1. MnSiO3 [P21/c]: r2SCAN+U specific heat at 300 K 0.656 J/(g K)